At the r2SCAN+rVV10 level, C<sub>7</sub>H<sub>4</sub>Cu<sub>2</sub>N<sub>6</sub> [P2<sub>1</sub>2<sub>1</sub>2<sub>1</sub>] shows a volume of the unit cell (Z = 4) of 805.6 Å³ and a volume per atom of 10.60 Å³.
At the HISS level, Hg4S2SeTe [Cm] shows a volume of the unit cell (16 atoms) of 454.2 Å³.
At the PBEsol level, W4CoNi [R-3m] shows a volume of the unit cell (hexagonal axes) of 278.5 Å³ and a number of formula units Z of 3.
At the PBEsol level, MgS [P63mc] shows a volume of the unit cell of 360.5 Å³ and a number of atoms in the cell of 16.
At the PET-MAD-S 1.6 (machine-learned potential) level, Mg3Ru2 [P4132] shows a volume of the unit cell (20 atoms) of 327.2 Å³ and a volume per atom of 16.36 Å³.
At the r2SCAN+rVV10 level, ThBN [Cmcm] shows a volume of the unit cell (Z = 4) of 160.4 Å³.
At the PBE+D4 level, K<sub>3</sub>AgCl<sub>4</sub> [Pm-3m] shows a volume of the unit cell (8 atoms) of 228.9 Å³ and a volume per atom of 28.62 Å³.
At the r²SCAN level, Be4AlHC2O [P63mc] shows a volume of the unit cell of 159.8 Å³, a number of formula units Z of 2 and a volume per atom of 8.880 Å³.
At the PBE level, PrCoSi3 [I4mm] shows a volume of the unit cell (10 atoms) of 166.5 Å³.
According to r2SCAN+U+rVV10, Tl2MnF5·H2O [Cmcm] has a volume of the unit cell of 605.0 Å³ and a number of atoms in the cell of 44.
According to HSE06, ordered Ga<sub>2</sub>Se<sub>1.5</sub>S<sub>0.5</sub>Te [Cm] has a volume of the unit cell of 569.4 Å³ and a number of atoms in the cell of 20.
At the r2SCAN+U level, Li<sub>2</sub>FeInO<sub>4</sub> [I-4m2] shows a volume of the unit cell of 159.8 Å³ and a number of atoms in the cell of 16.